CdTiTeO6 (P312); SevenNet-0 (machine-learned potential); unit cell volume 115.7 Å³; number of atoms in the cell 9
Hg4TeSe3 (P-43m); PBEsol+D3; unit cell volume 235.9 Å³; number of formula units Z 1
Co2NBr (P3m1); PET-OMat-S (machine-learned potential); unit cell volume 56.83 Å³; number of formula units Z 1
Ti12Sb3Te (Pmmm); r²SCAN; unit cell volume 284.2 Å³; number of atoms in the cell 16; volume per atom 17.76 Å³
Mn3SnO (R-3m); PBE; unit cell volume (hexagonal axes) 204.5 Å³; number of formula units Z 3; volume per atom 13.63 Å³
SrIr2B2 (Fddd); r²SCAN; unit cell volume (Z = 8) 615.0 Å³
1T-TaS2; rVV10; unit cell volume (3 atoms) 59.77 Å³
InGaAlAs3 (P3m1); r²SCAN; unit cell volume 147.9 Å³; number of atoms in the cell 6